DFT results

Q: What does r2SCAN meta-GGA give for CrHf2S4 [C2/m]?
A: The electric field gradient (EFG) V$_{zz}$ at chromium nuclei is -1.13 ×10²¹ V/m², the asymmetry parameter η of the Cr EFG tensor is 0.65, the magnitude of e²qQ/h at the Cr site is 4.10 MHz, the highest NQR transition frequency for Cr is 2.19 MHz, the electric field gradient (EFG) V$_{zz}$ at hafnium nuclei is -7.58 ×10²¹ V/m² and the asymmetry parameter η of the Hf EFG tensor is 0.15.